Calculations on AlZr2C (space group C2/m) with LAK yield a DOS near EF (about ±0.4 eV) of 0.327 states/eV per atom. With r²SCAN, we obtain for Sn2ZnO3 (space group C2/m) a DOS near EF (about ±0.4 eV) of 0.152 states/eV per atom. With r²SCAN, we obtain for Sn3Ge4 (space group P-1) a DOS near EF (about ±0.4 eV) of 0.053 states/eV per atom. With HSE06, we obtain for the neutral Ga self-interstitial in GaCo2Ge2 (space group P-3m1) (supercell of 30 atoms) a DOS near EF (about ±0.4 eV) of 0.251 states/eV per atom. Calculations on an Ir-for-Si substitution in ditantalum silicide (Ta2Si) (space group I4/mcm) (site fraction 1/8) with LDA yield a DOS near EF (about ±0.4 eV) of 0.601 states/eV per atom. With PBEsol, we obtain for Zn substituting for Ge in Fe3Ge (space group Fm-3m) (1 in 8) (remark: doubtful: the average over energy may be far from the value at the Fermi level itself, and can even change the other way) a DOS near EF (about ±0.4 eV) of 0.932 states/eV per atom and a degree of spin polarisation around EF of -3.37 %. Calculations on TiCo6Ge6 (space group P6/mmm) with PBEsol+SOC yield a DOS near EF (about ±0.4 eV) of 0.797 states/eV per atom. Calculations on a Br-for-Te substitution in PbTe2 (space group I4/mcm) (site fraction 1/16) with rSCAN yield a DOS near EF (about ±0.4 eV) of 0.206 states/eV per atom. Calculations on V2ZrC (space group Cmcm) with AM05 yield a DOS near EF (about ±0.4 eV) of 0.824 states/eV per atom. With HSE03, we obtain for W2Sc2BC2 (space group P1) (-0.8% (001) biaxial strain) a DOS near EF (about ±0.4 eV) of 0.348 states/eV per atom. With MS1, we obtain for a F-for-O substitution in lanthanum titanium trioxide (LaTiO3) (space group R-3c) (site fraction 1/18) a DOS near EF (about ±0.4 eV) of 0.549 states/eV per atom. With HSE06, we obtain for a Cd-for-Mg substitution (site 4 of 7) in SnYMg14 (space group Amm2) (site fraction 1/42) a DOS near EF (about ±0.4 eV) of 0.396 states/eV per atom. With PBEsol, we obtain for Ge substituting for Al in In2Al (space group C2/c) (1 in 8) a DOS near EF (about ±0.4 eV) of 0.417 states/eV per atom. With PBEsol, we obtain for Rh3ScB2 (space group P6/mmm) a DOS near EF (about ±0.4 eV) of 0.437 states/eV per atom. With PBEsol, we obtain for In3Ga5C6 (space group Pm) a DOS near EF (about ±0.4 eV) of 0.087 states/eV per atom. With PBEsol, we obtain for a neutral Zr vacancy (next to 3 C and 3 N) in Zr3NbC2N2 (space group R-3m) (32-atom cell) a DOS near EF (about ±0.4 eV) of 0.275 states/eV per atom. Calculations on a neutral Pd-on-Y antisite in Y3PdAl5 (space group P31m) (27-atom cell) with LDA yield a DOS near EF (about ±0.4 eV) of 0.475 states/eV per atom. Calculations on a Co-for-Pt substitution (site 2 of 2) in orthorhombic Pt3Si (site fraction 1/24) with HSE06 yield a DOS near EF (about ±0.4 eV) of 0.226 states/eV per atom, a degree of spin polarisation around EF of -1.62 %, a total magnetic moment per cell of 1.899 μB and a largest single-site spin moment (m_max) of 1.971 μB. With MS-PBEl, we obtain for Al5Pd3Ru3Ge (space group Cmm2) a DOS near EF (about ±0.4 eV) of 0.226 states/eV per atom. Calculations on an Al-for-Ge substitution (site 1 of 2) in Y8Ge5Sn (space group I-4) (20% Al substitution) with PBEsol yield a DOS near EF (about ±0.4 eV) of 0.572 states/eV per atom. With r²SCAN, we obtain for a neutral S-on-Au antisite in AuCu2AlS4 (space group I-42m) (32-atom cell) a DOS near EF (about ±0.4 eV) of 0.592 states/eV per atom. With HSE06, we obtain for Ga4SrBa3Si4 (space group P-6m2) a DOS near EF (about ±0.4 eV) of 0.356 states/eV per atom, a modulus of rigidity (Hill average) of 42.81 GPa, a polycrystalline Young's modulus (Hill) of 101.6 GPa, an elastic modulus C11 of 129.9 GPa, an elastic modulus C12 of 32.39 GPa and an elastic modulus C13 of 22.27 GPa. With r2SCAN+rVV10, we obtain for Sn4Al4Sc3Y (space group Cm) a DOS near EF (about ±0.4 eV) of 0.382 states/eV per atom. Calculations on BiNi4Mn4Sb3 (space group P-43m) with PBEsol yield a DOS near EF (about ±0.4 eV) of 0.284 states/eV per atom, a modulus of rigidity (Hill average) of 52.22 GPa, a polycrystalline Young's modulus (Hill) of 137.2 GPa, an elastic modulus C11 of 186.6 GPa, an elastic modulus C12 of 91.09 GPa and an elastic modulus C44 of 55.41 GPa.